CoPt8Cu2 [C2/m] by r2SCAN → Cu quadrupolar coupling constant CQ (absolute value) 4.94 MHz, highest nuclear quadrupole resonance frequency of copper 2.74 MHz
W2Y2Ge2C [C2/m] by r2SCAN → Ge quadrupolar coupling constant CQ (absolute value) 41.7 MHz, highest nuclear quadrupole resonance frequency of germanium 6.81 MHz, principal component of the electric field gradient at the carbon site -3.29 ×10²¹ V/m², C quadrupolar asymmetry parameter ηQ 0.44
Au2PdSrGe [Imm2] by r2SCAN → Pd quadrupolar coupling constant CQ (absolute value) 96.1 MHz, highest nuclear quadrupole resonance frequency of palladium 28.3 MHz, principal component of the electric field gradient at the germanium site -1.07 ×10²¹ V/m², Ge quadrupolar coupling constant CQ (absolute value) 5.05 MHz, highest nuclear quadrupole resonance frequency of germanium 0.827 MHz
Al9CuSc2 [P4/mmm] by r2SCAN → Cu quadrupolar coupling constant CQ (absolute value) 5.23 MHz, highest nuclear quadrupole resonance frequency of copper 2.62 MHz
Hf2ZrNi4Bi2Sb2 [I-42m] by r2SCAN → Sb quadrupolar coupling constant CQ (absolute value) 87.6 MHz, highest nuclear quadrupole resonance frequency of antimony 26.3 MHz
HfTaCo2H6 [Amm2] by r2SCAN → Ta quadrupolar coupling constant CQ (absolute value) 280 MHz, highest nuclear quadrupole resonance frequency of tantalum 59.6 MHz
Sr2Cu3InGa4 [P-4m2] by r2SCAN → In quadrupolar coupling constant CQ (absolute value) 94.5 MHz, highest nuclear quadrupole resonance frequency of indium 15.7 MHz